Pnma YScO3(100) on Pnma GeSe(001)
functional: r2SCAN+rVV10 with HSE06 band edges
valence band step from GeSe to YScO₃: -2.56 eV
conduction band step from GeSe to YScO₃: 2.41 eV

Pm-3m Ca3PN(100) on I4/mmm Ca4As2O(001), fit 2
functional: r2SCAN+rVV10 with HSE06 band edges
valence band step from Ca₄As₂O to Ca₃PN: 1.23 eV
conduction band step from Ca₄As₂O to Ca₃PN: 0.984 eV

ZnS (110) (F-43m) with a MgGeN₂ (010) (Pna2₁) overlayer, lattice match 2
functional: r2SCAN+rVV10 with HSE06 band edges
valence band step from ZnS to MgGeN₂: -1.02 eV
conduction band step from ZnS to MgGeN₂: -0.262 eV

P4/nmm PbClF(001) on P-4m2 CdZnTe2(001) [zincblende (100)]
functional: r2SCAN+rVV10 with HSE06 band edges
valence band step from CdZnTe₂ to PbClF: -3.45 eV

I4/mmm Ca4As2O(001) on Fm-3m PbSe(100)
functional: r2SCAN+rVV10 with HSE06 band edges
valence band step from PbSe to Ca₄As₂O: -0.30 eV

Cu₂CdSiTe₄ (001) (I-42m) with a ZnFe₂O₄ (100) (Fd-3m) overlayer
functional: r2SCAN+rVV10 with HSE06 band edges
valence band step from Cu₂CdSiTe₄ to ZnFe₂O₄: -1.59 eV
conduction band step from Cu₂CdSiTe₄ to ZnFe₂O₄: 0.154 eV

P41212 TeO2(110) on P2/c LuTaO4(010)
functional: r2SCAN+rVV10 with HSE06 band edges
valence band step from LuTaO₄ to TeO₂: 1.39 eV
conduction band step from LuTaO₄ to TeO₂: -0.194 eV

TlCl (110) (Pm-3m) with a ScPtSb (110) (F-43m) overlayer
functional: r2SCAN+rVV10 with HSE06 band edges
valence band step from TlCl to ScPtSb: 2.48 eV
conduction band step from TlCl to ScPtSb: 0.990 eV

P63/mmc BN(0001) on Immm CsS(011)
functional: r2SCAN+rVV10 with HSE06 band edges
valence band step from CsS to BN: -3.23 eV
conduction band step from CsS to BN: -0.413 eV

Cmcm BaCu4S3(010) on P4/nmm TmOI(001)
functional: r2SCAN+rVV10 with HSE06 band edges
remark: 4f levels left out
valence band step from TmOI to BaCu₄S₃: 3.06 eV
conduction band step from TmOI to BaCu₄S₃: -0.08 eV

AgInO₂ (01-12) (R-3m) with a LaP (100) (Fm-3m) overlayer
functional: r2SCAN+rVV10 with HSE06 band edges
valence band step from AgInO₂ to LaP: 1.81 eV
conduction band step from AgInO₂ to LaP: 0.27 eV

Cu₂HgSiS₄ (110) (Pmn2₁) with a MnPS₃ (001) (C2/m) overlayer
functional: r2SCAN+rVV10 with HSE06 band edges
valence band step from Cu₂HgSiS₄ to MnPS₃: -1.18 eV
conduction band step from Cu₂HgSiS₄ to MnPS₃: 0.17 eV

MoS₂ (0001) (R3m) with a BaMgF₄ (010) (Cmc2₁) overlayer
functional: r2SCAN+rVV10 with HSE06 band edges
valence band step from MoS₂ to BaMgF₄: -4.25 eV
conduction band step from MoS₂ to BaMgF₄: 3.80 eV

F-43m AlP(110) on F-43m SiGe(110), fit 2
functional: r2SCAN+rVV10 with HSE06 band edges
remark: this method missed its lab check
valence band step from SiGe to AlP: -1.52 eV
conduction band step from SiGe to AlP: -0.26 eV

Fm-3m NaH(100) on Fm-3m SrTe(100)
functional: r2SCAN+rVV10 with HSE06 band edges
valence band step from SrTe to NaH: -0.99 eV
conduction band step from SrTe to NaH: 1.71 eV

AlGaN₂ (100) (Pmc2₁) [wurtzite (11-20)] with a TiO₂ (112) (I4₁/amd) overlayer
functional: r2SCAN+rVV10 with HSE06 band edges
valence band step from AlGaN₂ to TiO₂: -0.97 eV
conduction band step from AlGaN₂ to TiO₂: -1.76 eV

Fm-3m BaSe(100) on Cmce KO(010)
functional: r2SCAN+rVV10 with HSE06 band edges
valence band step from KO to BaSe: 0.284 eV
conduction band step from KO to BaSe: -1.29 eV

Fm-3m MgO(100) on P-43n Ag3PO4(100)
functional: r2SCAN+rVV10 with HSE06 band edges
valence band step from Ag₃PO₄ to MgO: 0.111 eV
conduction band step from Ag₃PO₄ to MgO: 5.03 eV

I-42m Zr3GeO8(001) on P21/c TaON(100)
functional: r2SCAN+rVV10 with HSE06 band edges
valence band step from TaON to Zr₃GeO₈: -1.66 eV
conduction band step from TaON to Zr₃GeO₈: 0.98 eV

CuI (110) (F-43m) with a CdS (110) (F-43m) overlayer
functional: HSE
remark: not checked against measurements
valence band step from CuI to CdS: -1.36 eV
conduction band step from CuI to CdS: -1.80 eV

SnF₃ (100) (Fm-3m) with a BaO (100) (Fm-3m) overlayer
functional: r2SCAN+rVV10 with HSE06 band edges
valence band step from SnF₃ to BaO: 1.24 eV
conduction band step from SnF₃ to BaO: 0.492 eV

NdOCl (001) (P4/nmm) with a HgI₂ (001) (P4₂/nmc) overlayer
functional: r2SCAN+rVV10 with HSE06 band edges
remark: 4f levels left out
valence band step from NdOCl to HgI₂: 1.55 eV
conduction band step from NdOCl to HgI₂: -2.62 eV

I-42d CuPN2(101) on F-43m BP(100)
functional: r2SCAN+rVV10 with HSE06 band edges
valence band step from BP to CuPN₂: -0.47 eV
conduction band step from BP to CuPN₂: 0.87 eV

InAs (110) (F-43m) with a RuSb₂ (010) (Pnnm) overlayer
functional: r2SCAN+rVV10 with HSE06 band edges
valence band step from InAs to RuSb₂: -0.18 eV
conduction band step from InAs to RuSb₂: 0.05 eV

Fm-3m CaF2(111) on Fm-3m CeO2(111)
functional: r2SCAN+rVV10 with HSE06 band edges
valence band step from CeO₂ to CaF₂: -2.48 eV
conduction band step from CeO₂ to CaF₂: 3.53 eV

Mg₂V₂O₇ (001) (P-1) with an Y₃Al₅O₁₂ (110) (Ia-3d) overlayer
functional: r2SCAN+rVV10 with HSE06 band edges
valence band step from Mg₂V₂O₇ to Y₃Al₅O₁₂: 0.45 eV
conduction band step from Mg₂V₂O₇ to Y₃Al₅O₁₂: 2.47 eV

Sm₂O₂Se (01-11) (P-3m1) with a MgCN₂ (01-12) (R-3m) overlayer
functional: r2SCAN+rVV10 with HSE06 band edges
remark: 4f levels left out
valence band step from Sm₂O₂Se to MgCN₂: -1.62 eV
conduction band step from Sm₂O₂Se to MgCN₂: 0.44 eV

P3121 GaPO4(10-12) on P21/c La2SiO5(010)
functional: r2SCAN+rVV10 with HSE06 band edges
valence band step from La₂SiO₅ to GaPO₄: -2.20 eV
conduction band step from La₂SiO₅ to GaPO₄: -1.73 eV

AgGaS₂ (110) (I-42d) with a MgGeP₂ (110) (I-42d) overlayer, lattice match 2
functional: r2SCAN+rVV10 with HSE06 band edges
remark: this method missed its lab check
valence band step from AgGaS₂ to MgGeP₂: 0.55 eV
conduction band step from AgGaS₂ to MgGeP₂: 0.37 eV

GaP (110) (F-43m) with a LaGaO₃ (001) (Pnma) overlayer
functional: r2SCAN+rVV10 with HSE06 band edges
valence band step from GaP to LaGaO₃: -3.26 eV
conduction band step from GaP to LaGaO₃: 0.0345 eV

ZnSe (110) (F-43m) with an AlF₃ (10-14) (R-3c) overlayer
functional: r2SCAN+rVV10 with HSE06 band edges
valence band step from ZnSe to AlF₃: -6.24 eV
conduction band step from ZnSe to AlF₃: 2.17 eV

BN (100) (F-43m) with a Sr₃Ti₂O₇ (001) (I4/mmm) overlayer
functional: r2SCAN+rVV10 with HSE06 band edges
valence band step from BN to Sr₃Ti₂O₇: -2.33 eV
conduction band step from BN to Sr₃Ti₂O₇: -4.67 eV